LAK gives SnSTe in P2/m (remark: doubtful: it includes the strain energy of another functional's geometry) a formation enthalpy of -0.21 eV/atom.
r2SCAN predicts that pyrite-type palladium diantimonide has a r2SCAN product λ⟨ω²⟩ of EPC constant and mean square phonon frequency of 61 meV², an α²F-weighted log-average phonon energy from r2SCAN of 11.5 meV and a thermodynamic critical field H_c at 0 K of 0 mT.
HSE06 predicts that Sr_Na (site 1 of 2) in NaSe₂ (sodium tetraselenide) in I4̄2d (substitution level 1/16) has a computed width of the largest electronic gap close to E_F of 1.694 eV and a computed gap between the highest occupied and lowest unoccupied levels of 0.000 eV.
r²SCAN+rVV10 predicts that Ag₂SbBr₅ in Cm has a convex hull distance ΔE_hull of 89 meV per atom, an energy of cohesion of 2.53 eV/atom, a ρ_calc of 4.88 g/cc and a formation energy per atom including spin-orbit coupling of -0.454 eV/atom.
r2SCAN gives the (101̄0) facet of La₂In in P6̄m2 (terminated by half a layer of La over LaIn) a WF of 2.74 eV.
r2SCAN predicts that the F_O–Si_Hf pair in ordered Hf₀.₅Zr₀.₅O₂ in Pc (ordered alloy) has a (+/−) defect level above the top of the valence band of 4.21 eV.
PET-OMat-S (machine-learned potential) gives half-Heusler MgCuSb in F4̄3m a lowest Γ-point phonon frequency excluding acoustic modes (imaginary reported as negative) of 156.2 cm-1.
r²SCAN+rVV10 predicts that RbV₃Sb₅ in P6/mmm has a wavelength at the reflectance minimum of 480 nm and a R at the reflectance dip of 39 %.